DFT results

When Nb₄N₅ in #87 is calculated with r²SCAN, harmonic, at constant volume, the harmonic heat capacity C_V at 298 K (r2SCAN) is 167.4 J/(mol K).
When amorphous W73Ni27 is calculated with r2SCAN meta-GGA (remark: a learned potential made the glass; some cells are partly ordered), the S_vib at room temperature is 4.33 k_B per atom and the zero-point vibrational energy (ZPVE) is 28.5 meV per atom.
When La₃Tl in #221 is calculated with r2SCAN meta-GGA, the convex hull distance ΔE_hull is 3 meV per atom, the cohesive energy per atom is 3.79 eV/atom, the density of states at the Fermi level is 1.13 per eV per atom, the γ_band is 10.68 mJ/(mol K²), the crystal density is 7.88 g cm⁻³ and the ΔE_f with SOC is -0.342 eV/atom.
We ran r2SCAN meta-GGA on CaAu3Al7 in R-3c and found that its C_v(50 K) is 65 J/(mol K), its C_v(100 K) is 151 J/(mol K), its C_v(200 K) is 228 J/(mol K), its C_v(298 K) is 252 J/(mol K), its C_v(600 K) is 268 J/(mol K) and its C_v(1000 K) is 272 J/(mol K).
When HfFe₈Al₃ in #156 is calculated with r2SCAN meta-GGA, the convex hull distance ΔE_hull is 116 meV per atom, the cohesive energy per atom is 4.66 eV/atom, the density of states at the Fermi level is 0.49 per eV per atom, the γ_band is 13.8 mJ/(mol K²), the crystal density is 7.43 g cm⁻³ and the ΔE_f with SOC is -0.119 eV/atom.
When CaLaBiFeO₆ in #7 is calculated with r2SCAN meta-GGA, the convex hull distance ΔE_hull is 93 meV per atom, the cohesive energy per atom is 5.32 eV/atom, the density of states at the Fermi level is 0.07 per eV per atom, the γ_band is 1.6 mJ/(mol K²), the crystal density is 6.71 g cm⁻³ and the ΔE_f with SOC is -2.276 eV/atom.
When Ga₂AlBN₄ in #111 is calculated with r2SCAN meta-GGA, the lowest optical-branch frequency at the BZ center (negative for an imaginary mode) is 217.2 cm^-1, the orientation-averaged linear thermal expansion coefficient α_L(300 K) is 3.523 10⁻⁶/K, the Grüneisen constant γ at room temperature is 0.935, the heat capacity at constant pressure (300 K) is 122.40 J/(mol K) and the S(298.15 K) is 91.84 J/(mol K).
When Pd₄BiSb in #12 is calculated with r2SCAN meta-GGA, the convex hull distance ΔE_hull is 81 meV per atom, the cohesive energy per atom is 3.84 eV/atom, the density of states at the Fermi level is 0.39 per eV per atom, the γ_band is 5.46 mJ/(mol K²), the crystal density is 11.67 g cm⁻³ and the ΔE_f with SOC is -0.267 eV/atom.
We ran r2SCAN meta-GGA on CuPtSbO₆ in #163 and found that its convex hull distance ΔE_hull is 106 meV per atom, its cohesive energy per atom is 4.11 eV/atom, its density of states at the Fermi level is 0.29 per eV per atom, its γ_band is 6.21 mJ/(mol K²), its crystal density is 8.05 g cm⁻³ and its ΔE_f with SOC is -0.874 eV/atom.
When V₆InSn in #51 is calculated with PBEsol+DMFT at 600 K with a fixed double counting, the spectral weight on magnetic ions normalised to the total at the poorer edge of the DMFT energy gap, assigned 0 if there is no gap or a broad band sets it is 0.00 % and the electronic heat capacity coefficient by DMFT is 36.0 mJ/(mol K²).
When Sr3Ta2O8 in C2/c is calculated with r2SCAN meta-GGA, the vibrational contribution to the entropy at 50 K is 22 J/(mol K), the vibrational contribution to the entropy at 100 K is 79 J/(mol K), the vibrational contribution to the entropy at 200 K is 191 J/(mol K), the vibrational contribution to the entropy at 298 K is 285 J/(mol K), the vibrational contribution to the entropy at 600 K is 482 J/(mol K) and the vibrational contribution to the entropy at 1000 K is 641 J/(mol K).
We ran r²SCAN+DMFT at 600 K with a fixed double counting on ScHf₄TaGe₄ in #83 and found that its spectral weight on magnetic ions normalised to the total at the poorer edge of the DMFT energy gap, assigned 0 if there is no gap or a broad band sets it is 0.00 % and its electronic heat capacity coefficient by DMFT is 17.92 mJ/(mol K²).
When VReTe4 in Cm (at 4 GPa) is calculated with PBEsol+DMFT, the electronic heat capacity coefficient is 6.984 mJ/(mol K²).
When LuAlO₃ in #62 is calculated with r²SCAN, quasi-harmonic to first order, at constant pressure, with the electrons' part, if any, the C_P (r²SCAN, T = 300 K) is 91.5 J/(mol K).
We ran PBEsol+DMFT on Ag2CoSn in P63/mmc and found that its electronic heat capacity coefficient is 14.436 mJ/(mol K²).
When Zr₃NbC₂N₂(112̄0) surface in #187 (7.9 Å slab) is calculated with PBEsol+DMFT, the electronic heat capacity coefficient is 6.992 mJ/(mol K²).
When CoGe₂ in #140 is calculated with PBEsol+DMFT, the electronic heat capacity coefficient is 3.924 mJ/(mol K²).
When TiNb₂Ru₅B₂ in #127 is calculated with r2SCAN meta-GGA, the convex hull distance ΔE_hull is 0.0 meV per atom, the cohesive energy per atom is 6.76 eV/atom, the density of states at the Fermi level is 0.27 per eV per atom, the γ_band is 6.4 mJ/(mol K²) and the crystal density is 9.75 g cm⁻³.
We ran r2SCAN meta-GGA on AgIn₂ with 2 of 8 Ag atoms replaced by Cu and 3 of 16 In atoms by Ga and found that its ΔV/V on formation from the elements is -4.43 %, its formation enthalpy is -0.00932 eV/atom and its formation energy relative to competing phases is 0.041 eV/atom.
When Ag6ZnIn in R-3 is calculated with r2SCAN meta-GGA, the convex hull distance ΔE_hull is 103 meV per atom, the cohesive energy per atom is 2.58 eV/atom, the density of states at the Fermi level is 0.32 per eV per atom, the γ_band is 6.08 mJ/(mol K²) and the crystal density is 9.51 g cm⁻³.
When CeIrSi₂ in #63 is calculated with r2SCAN meta-GGA, the convex hull distance ΔE_hull is 8 meV per atom, the cohesive energy per atom is 6.11 eV/atom, the density of states at the Fermi level is 0.90 per eV per atom, the γ_band is 8.48 mJ/(mol K²) and the crystal density is 8.68 g cm⁻³.
When La₅Fe₂Te₂ in #64 is calculated with r²SCAN+rVV10, the convex hull distance ΔE_hull is 154 meV per atom, the cohesive energy per atom is 4.67 eV/atom, the density of states at the Fermi level is 0.57 per eV per atom, the γ_band is 11.97 mJ/(mol K²), the crystal density is 6.50 g cm⁻³ and the ΔE_f with SOC is -0.668 eV/atom.
We ran r2SCAN meta-GGA on TlNbB₂O₆ in #33 and found that its vibrational contribution to the entropy at 50 K is 36 J/(mol K), its vibrational contribution to the entropy at 100 K is 79 J/(mol K), its vibrational contribution to the entropy at 200 K is 152 J/(mol K), its vibrational contribution to the entropy at 298 K is 210 J/(mol K), its vibrational contribution to the entropy at 600 K is 342 J/(mol K) and its vibrational contribution to the entropy at 1000 K is 456 J/(mol K).
We ran r2SCAN meta-GGA on Fe₂Al in #63 and found that its convex hull distance ΔE_hull is 44 meV per atom, its cohesive energy per atom is 4.49 eV/atom, its density of states at the Fermi level is 0.45 per eV per atom, its γ_band is 3.18 mJ/(mol K²) and its crystal density is 6.18 g cm⁻³.